Crystal  Space group  Functional  Remark  Result
HfNb2Be9  #166  DFT (r2SCAN)  -  unit cell volume (hexagonal axes, 36 atoms) 390.6 Å³; volume per atom 10.85 Å³
K4LiCuAsP  #8  DFT (r2SCAN)  -  volume of the unit cell 447.5 Å³; number of atoms in the cell 16; volume per atom 27.97 Å³
potassium niobate  #38  hybrid DFT (HSE06)  -  unit cell volume 129.6 Å³; number of atoms in the cell 10; volume per atom 12.96 Å³
Sr2HfNbO6  P4/mmm  rVV10  -  unit cell volume (Z = 1) 139.7 Å³
BeCdGe2P4  I-4  hybrid DFT (HSE06)  -  conventional cell volume (Z = 2) 317.6 Å³
PbLa3Te4  #65  PET-MAD-S 1.6 (machine-learned potential)  -  unit cell volume (16 atoms) 553.5 Å³
Hf3Sn  #223  DFT (PBEsol)  -  unit cell volume (Z = 2) 167.6 Å³
Al2Ga3N5  R3m  DFT (LDA)  -  volume of the conventional unit cell (hexagonal axes) 324.2 Å³; number of atoms in the cell 30; volume per atom 10.81 Å³
NaCaYF6  P3  DFT (r2SCAN)  -  cell volume (Z = 1) 108.9 Å³
Ti3Sn2N5  #12  DFT (PBEsol)  -  unit cell volume 237.8 Å³; number of formula units Z 2
Rb12Ag3O5  P321  r2SCAN+rVV10  -  cell volume (Z = 1) 557.0 Å³; volume per atom 27.85 Å³
FeMoO4Cl  #129  r2SCAN+U+rVV10  -  volume of the conventional unit cell 226.1 Å³; number of atoms in the cell 14
Sn6Se11S  #8  rev-vdW-DF2  -  conventional cell volume (Z = 2) 933.4 Å³
Ca2NiAsN  P4/mmm  DFT (r2SCAN)  -  cell volume V (Z = 1) 90.95 Å³
Ti4WSi3  #140  DFT (PBE)  -  unit cell volume (32 atoms) 486.7 Å³
layered perovskite Sr2RuO4  I4/mmm  PBE+D3  -  unit cell volume 190.0 Å³; number of formula units Z 2; volume per atom 13.57 Å³
In4SnC2Se  #187  DFT (r2SCAN)  -  volume of the unit cell (Z = 1) 152.9 Å³
MgMnSe2  P4/mmm  DFT (LDA)  not the ground state  cell volume V 220.4 Å³; number of formula units Z 3
Ir5CoSi2Ge  #6  MACE-MPA-0 (machine-learned potential)  -  volume of the unit cell (Z = 1) 123.6 Å³
SmTiSi  P4/nmm  DFT (PBE)  -  unit cell volume (Z = 2) 128.8 Å³
LiO8  #8  PET-OMAD-S (machine-learned potential)  -  unit cell volume 195.4 Å³; number of atoms in the cell 18
Ti5Ta  #8  DFT (r2SCAN)  -  volume of the conventional unit cell 209.5 Å³; number of atoms in the cell 12
rubidium niobate  #99  r2SCAN+rVV10  -  volume of the unit cell 67.85 Å³; number of formula units Z 1
Rh2InSn  #139  SCAN+rVV10  -  unit cell volume (Z = 2) 131.0 Å³